{"compound": "orthorhombic Sr2CeS4", "space_group": "Pbam, no. 55", "method": "r2SCAN+rVV10", "volume [Å³/atom]": 27}
{"compound": "triclinic Zr8OsRu", "space_group": "P-1, no. 2", "system": "+0.8% uniaxial strain along [001]", "method": "PBEsol", "volume [Å³/atom]": 20}
{"compound": "orthorhombic YMnAl4", "space_group": "Pmma, no. 51", "method": "r2SCAN", "volume [Å³/atom]": 18}
{"compound": "rhombohedral CdGaAsS", "space_group": "R3m, no. 160", "system": "-1% biaxial strain in the (0001) plane", "method": "PET-OMAD-S+D3(BJ) (machine-learned potential)", "volume [Å³/atom]": 23}
{"compound": "hexagonal Pd2Ge", "space_group": "P63/mmc, no. 194", "method": "r2SCAN-L", "volume [Å³/atom]": 15}
{"compound": "orthorhombic Zr5C4N", "space_group": "Immm, no. 71", "method": "r2SCAN", "volume [Å³/atom]": 13}
{"compound": "orthorhombic Gd2Ni2In", "space_group": "Cmmm, no. 65", "method": "r2SCAN", "volume [Å³/atom]": 21}
{"compound": "Rh3Ru5", "space_group": "P2/m", "system": "at 6 GPa", "method": "PBEsol", "volume [Å³/atom]": 13}